Computed values

Compound; Space group; System; Functional; Remark; Result
SrPb3O4; I4mm; -; SCAN; -; conduction-band effective mass 0.43 m0
CaV3Sb4; Fmmm; (111) surface, ending in VSb over Sb and, on the other side, ending in Sb over V and Sb; r2SCAN meta-GGA; -; "average surface formation energy 0.86 J/m2; half the trace of the mean surface stress tensor (tensile positive) 0.4 N/m"
PbSnTe2; R3m; -2.4% uniaxial strain along [1-100]; DFT-LDA; -; min. optical phonon freq. at Γ (imag. as negative) 50.28 cm^-1
Sr2MgGa3Ge4; P-4m2; -; r2SCAN meta-GGA; -; "intraband plasma frequency 5.42 eV; RMS Fermi velocity 10.1 ×10⁵ m/s; figure of merit ρ_0λ 18.4 ×10⁻¹⁶ Ω m²; minimum unscreened plasma frequency 1.58 eV; maximum plasma energy ħω_p 6.54 eV; ρ × λ (best axis) 13.0 ×10⁻¹⁶ Ω m²"
melt-quenched amorphous 40.8Ta2O5·35.2SiO2·23.9HfO2; -; -; r²SCAN+rVV10; a learned potential made the glass; "harmonic phonon specific heat at 500 K 0.394 kJ/(kg K); harmonic phonon specific heat at 600 K 0.411 kJ/(kg K)"
InS; Pnnm; 600 K; r2SCAN meta-GGA; -; "median group velocity of heat-carrying phonons along the direction of lowest thermal conductivity 1.4 km s⁻¹; median heat-carrier lifetime in the least thermally conductive direction 21 ps"
A-site-ordered perovskite PrCu3Mn4O12; -; -; r²SCAN+U; -; "unscreened Drude ħω_p 2.05 eV; fraction of incident sunlight absorbed by an opaque specimen 75 %; daylight transmission at 10 nm thickness 69 %; avg. Im ε_inter for λ from 800 to 2500 nm 2.2"
ordered Ba0.75Ca0.25Zn; P4/mmm; -; r2SCAN meta-GGA; -; "Bader partial charge averaged over Ba sites 1.03 e; Bader partial charge averaged over Ca sites 1.29 e; Bader partial charge averaged over Zn sites -1.10 e"
LaZnAl(001); C2/m; 10.9 Å thick film; HSE06 hybrid DFT; -; theoretical E_g 0.00 eV
delafossite CuInO2; R-3m; -; HLE17; -; "theoretical largest energy gap near the Fermi level 0.840 eV; theoretical occupied-unoccupied gap 0.840 eV"
Tl2HoInI6; R3; -; HSE06 hybrid DFT; 4f levels left out; "theoretical lowest direct bandgap 3.25 eV; theoretical band gap with SOC 3.00 eV; theoretical direct band gap with SOC 3.06 eV"
In3Te2Se; I4/mmm; -; r²SCAN+rVV10; -; worst-axis ρ_0λ 13.5 ×10⁻¹⁶ Ω m²